Simulation summary

r2SCAN gives orthorhombic Ca2CoNiP4Pd2 in C222 a net magnetization of 0.15 μB per atom. r2SCAN gives orthorhombic GeMn3N in Cmcm a volumetric mass density of 6.49 g cm⁻³. HSE06 + spin-orbit coupling predicts that monoclinic Ge2SSe in P2_1/m has a S (undoped, τ ∝ 1/DOS, 900 K) of -304 μV/K. PBEsol gives monoclinic HgNa2S2Se2Si in C2 a calculated E_gap of 0.91 eV. r²SCAN with HSE06 band edges predicts that Zr_Sc in orthorhombic CuHfS4Sc in Imma (in the growth that favours it most) (remark: further charges may be stable; Its formation energy is below zero at every Fermi level, so either the crystal takes up this defect in bulk, or a competing phase that would limit it isn't listed) has a formation energy at the VBM for charge state +1 of -1.04 eV and a formation energy at the VBM for charge state 0 of -0.15 eV. r2SCAN gives Mn4Co5Ga in P4/mmm a Ga-site Vzz of -1.92 ×10²¹ V/m², a η of the EFG at Ga of 0.00, an unsigned quadrupole coupling constant (QCC) of Ga of 7.95 MHz and a position of the highest-frequency peak in the gallium NQR spectrum of 3.97 MHz. r²SCAN+rVV10 predicts that LaPt2(110) [Fd-3m] grown on YF3(010) [Pnma] has a minimum interfacial distance of 2.35 Å and an interface dipole (ID) of 0.14 eV. HSE06 predicts that ZnVO3F in C2/m has a calculated E_gap of 4.09 eV. PET-OMat-S (machine-learned potential) predicts that trigonal CNSi2Zr4 in P-3m1 (on the lattice of Ti4Si2CN) has a frequency of the lowest Γ-point optical mode (negative values denote imaginary frequencies) of 115.4 cm⁻¹. PBEsol+DMFT predicts that orthorhombic Cr4Ni2PdPt in Cmmm (at 10 GPa) has a largest screened d-shell local moment in the paramagnetic phase of 0.462 μ_B, a maximum instantaneous local moment of a d shell of 2.100 μ_B and a QP mass enhancement of 1.488. r2SCAN gives trigonal barium zinc niobate (Ba3ZnNb2O9) in P-3m1 a main Raman peak position of 785 cm⁻¹, an integrated intensity of the strongest Raman line as a percentage of the total of 53, a Raman efficiency dS/dΩ of the most intense line of 340 ×10⁻⁹ per cm per sr, a Raman efficiency (total) of 640 ×10⁻⁹ per cm per sr and an average ion-clamped dielectric constant of 4.72. r²SCAN+rVV10 gives K2BaBiH in P4/mmm an E_hull of 4 meV/atom, an energy of cohesion of 2.48 eV per atom, a volumetric mass density of 4.46 g cm⁻³ and a ΔHf (incl. SOC) of -0.672 eV per atom. r²SCAN+rVV10 gives monoclinic C10H8N6Se2Zn in C2/c an atomic volume of 13.0 Å³ per atom. r2SCAN gives monoclinic BiCdClO2 in P2_1/m a ΔEf of -1.38 eV per atom. MS1 predicts that monoclinic AlGaNSb (010) in Cc (3.7 Å film) has a surface ionization potential (IP) of 5.26 eV. vdW-DF-cx gives tetragonal MoO2PSr in P4/mmm (at 4 GPa) a density of states within about 0.2 eV of the Fermi energy of 0.315 states/eV per atom.